Simulation summary

Compound	Symmetry	Case	Theory	Work function [eV]
SrCo2Al9	P6/mmm	(10-10) surface, ending in half a plane of SrAl over 2 Al	r2SCAN meta-GGA	3.58
BaPt5	P6/mmm, No. 191	(10-10)-oriented surface, top layer BaPt, then Pt	r2SCAN meta-GGA	2.98
TaW3	Immm, No. 71	(100)-oriented surface, 9.5 Å film	SOGGA	4.22
Zr2Sn	Pnma	(100) surface, 5.9 Å film	mTASK	3.20
SrNiSi2	-	(11-20) thin film, about 10 Å thick (on the ordered crystal's own axes), with Ir for the outermost Ni	HSEsol	3.49
C15 YIr2	-	(100)-oriented surface, top layer 2 Ir, then Y	r2SCAN meta-GGA	4.64
PuWC2	Pnma	(101) surface, ending in Pu over C	r2SCAN meta-GGA	2.22
KEuCu2Te4	P4mm	(100) surface, ending in EuCuTe2 over KCuTe2	r2SCAN+rVV10	4.60
HfNb2C2	R-3m, No. 166	(01-18)-oriented surface	r2SCAN meta-GGA	3.59
Co6GaAl5	Cmmm, No. 65	(010)-oriented surface, 12.0 Å film	OFR2	4.86
La5Ru19P12	P-62m, No. 189	(11-20)-oriented surface, top layer 2 P, then 2 P and 2 Ru	r2SCAN meta-GGA	4.79